Formula	Space group	experiment	Functional	Result
Y$_{6}$Cu$_{5}$Ag	Cmmm, no. 65	-	DFT (r2SCAN)	shear modulus 36.3 GPa; elastic modulus 93.6 GPa; Poisson's ratio 0.29; crystal density 6.23 g/cm³; bulk modulus B 74.3 GPa; elastic anisotropy index Aᵁ 0.00
La$_{3}$FeO$_{6}$	Cmc2$_{1}$, no. 36	-	DFT (r2SCAN)	shear modulus 46 GPa; elastic modulus 124 GPa
TiO(OH)	Pnma, no. 62	-	r2SCAN+U	shear modulus 53 GPa; elastic modulus 137 GPa
C10H9Mo2N3O8	P-1	-	r2SCAN+rVV10	shear modulus 9.5 GPa; elastic modulus 25.0 GPa; Poisson's ratio 0.32; crystal density 2.43 g/cm³; bulk modulus B 19.2 GPa; elastic anisotropy index Aᵁ 11
AgMgAsO$_{4}$	I-4, no. 82	-	DFT (r2SCAN)	shear modulus 15.3 GPa; elastic modulus 42.6 GPa; Poisson's ratio 0.39; crystal density 4.16 g/cm³; bulk modulus B 65.0 GPa; elastic anisotropy index Aᵁ 0.50
YB	P4/mmm, no. 123	-	DFT (r2SCAN)	shear modulus 55.6 GPa; elastic modulus 133 GPa; Poisson's ratio 0.19; crystal density 4.47 g/cm³; bulk modulus B 71.0 GPa; elastic anisotropy index Aᵁ 0.52
NiPt2Zn4	R-3m	-	DFT (r2SCAN)	shear modulus 24.6 GPa; elastic modulus 69.8 GPa; Poisson's ratio 0.42; crystal density 11.5 g/cm³; bulk modulus B 148 GPa; elastic anisotropy index Aᵁ 1.8
V$_{5}$Si	Cmmm, no. 65	-	DFT (r2SCAN)	shear modulus 76.5 GPa; elastic modulus 204 GPa; Poisson's ratio 0.33; crystal density 6.00 g/cm³; bulk modulus B 201 GPa; elastic anisotropy index Aᵁ 0.33
Ir7Be4Si3	R-3m	-	DFT (r2SCAN)	shear modulus 146 GPa; elastic modulus 376 GPa
LiCuO$_{2}$	Fd-3m, no. 227	-	r2SCAN+U	shear modulus 84 GPa; elastic modulus 209 GPa
Ca$_{2}$RhIrGa	Imm2, no. 44	-	DFT (r2SCAN)	shear modulus 39.2 GPa; elastic modulus 103 GPa; Poisson's ratio 0.32; crystal density 7.27 g/cm³; bulk modulus B 89.5 GPa; elastic anisotropy index Aᵁ 0.71
CuGa$_{5}$S$_{8}$	C2, no. 5	-	DFT (r2SCAN)	shear modulus 32.1 GPa; elastic modulus 79.8 GPa; Poisson's ratio 0.24; crystal density 3.84 g/cm³; bulk modulus B 51.9 GPa; elastic anisotropy index Aᵁ 0.85
B1 barium monotelluride	-	-	r2SCAN+rVV10	shear modulus 19 GPa; elastic modulus 47 GPa
LiCu3O4	C2/m	-	r2SCAN+U	shear modulus 55 GPa; elastic modulus 142 GPa
Li$_{2}$V(PO$_{4}$)F$_{2}$	Pna2$_{1}$, no. 33	-	r2SCAN+U	shear modulus 41 GPa; elastic modulus 102 GPa
YIn$_{2}$	Cmmm, no. 65	-	DFT (r2SCAN)	shear modulus 39.1 GPa; elastic modulus 96.4 GPa; Poisson's ratio 0.23; crystal density 6.95 g/cm³; bulk modulus B 60.1 GPa; elastic anisotropy index Aᵁ 0.17
Hf3Ti4TlPbB12	P3m1	-	DFT (r2SCAN)	shear modulus 128 GPa; elastic modulus 301 GPa
Mg$_{3}$TiZn$_{8}$	P3m1, no. 156	-	DFT (r2SCAN)	shear modulus 50.9 GPa; elastic modulus 127 GPa; Poisson's ratio 0.25; crystal density 5.67 g/cm³; bulk modulus B 83.1 GPa; elastic anisotropy index Aᵁ 0.06
AlBO$_{3}$ (aluminium orthoborate)	Pna2$_{1}$, no. 33	-	DFT (r2SCAN)	shear modulus 136 GPa; elastic modulus 320 GPa
Ta$_{5}$Nb$_{6}$Pt	Immm, no. 71	-	DFT (r2SCAN)	shear modulus 52.1 GPa; elastic modulus 144 GPa; Poisson's ratio 0.38; crystal density 13 g/cm³; bulk modulus B 198 GPa; elastic anisotropy index Aᵁ 0.07
SrMgGe	Pnma, no. 62	-	DFT (r2SCAN)	shear modulus 34.8 GPa; elastic modulus 82.4 GPa; Poisson's ratio 0.19; crystal density 3.96 g/cm³; bulk modulus B 42.3 GPa; elastic anisotropy index Aᵁ 0.67
AlSiCN	P3m1, no. 156	-	DFT (r2SCAN)	shear modulus 130 GPa; elastic modulus 319 GPa
SrMg$_{6}$In$_{4}$	P-6m2, no. 187	-	DFT (r2SCAN)	shear modulus 20.7 GPa; elastic modulus 53.1 GPa; Poisson's ratio 0.29; crystal density 4.13 g/cm³; bulk modulus B 41.4 GPa; elastic anisotropy index Aᵁ 0.72
Cu$_{2}$(NO$_{3}$)$_{4}$·5H$_{2}$O	C2/c, no. 15	Cu(NO3)2(H2O)2.5 (alloy, C2/c): density 2.38 g/cm³ (single crystal, X-ray density, X-ray diffraction)	r2SCAN+rVV10	shear modulus 12.2 GPa; elastic modulus 31.6 GPa; Poisson's ratio 0.30; crystal density 2.57 g/cm³; bulk modulus B 24.6 GPa; elastic anisotropy index Aᵁ 1.5
Ti$_{4}$ZnC$_{3}$	P6$_{3}$/mmc, no. 194	-	DFT (r2SCAN)	shear modulus 117 GPa; elastic modulus 286 GPa; Poisson's ratio 0.22; crystal density 5.08 g/cm³; bulk modulus B 169 GPa; elastic anisotropy index Aᵁ 0.33
Ga$_{2}$Hf$_{5}$N$_{3}$	R-3m, no. 166	-	DFT (r2SCAN)	shear modulus 122 GPa; elastic modulus 300 GPa
Heusler Pd$_{2}$ZrIn	-	-	DFT (r2SCAN)	shear modulus 35.6 GPa; elastic modulus 99.2 GPa; Poisson's ratio 0.39; crystal density 9.76 g/cm³; bulk modulus B 152 GPa; elastic anisotropy index Aᵁ 2.2
SrLaCu$_{3}$	Cmcm, no. 63	-	DFT (r2SCAN)	shear modulus 11.5 GPa; elastic modulus 30.6 GPa; Poisson's ratio 0.33; crystal density 5.72 g/cm³; bulk modulus B 28.1 GPa; elastic anisotropy index Aᵁ 1.2
YPd$_{9}$Sn$_{2}$	P4/mmm, no. 123	-	DFT (r2SCAN)	shear modulus 60.4 GPa; elastic modulus 160 GPa; Poisson's ratio 0.33; crystal density 10.8 g/cm³; bulk modulus B 156 GPa; elastic anisotropy index Aᵁ 0.35
Ce$_{3}$Ru$_{4}$Al$_{12}$	P6$_{3}$/mmc, no. 194	-	DFT (r2SCAN)	shear modulus 81.8 GPa; elastic modulus 200 GPa; Poisson's ratio 0.22; crystal density 5.89 g/cm³; bulk modulus B 121 GPa; elastic anisotropy index Aᵁ 0.07
BaAgF4	C2/c	-	DFT (r2SCAN)	shear modulus 13.4 GPa; elastic modulus 35.2 GPa; Poisson's ratio 0.31; crystal density 5.45 g/cm³; bulk modulus B 24.2 GPa; elastic anisotropy index Aᵁ 5.0
Y$_{2}$Cu$_{2}$O$_{5}$	Pm, no. 6	-	r2SCAN+U	shear modulus 48 GPa; elastic modulus 125 GPa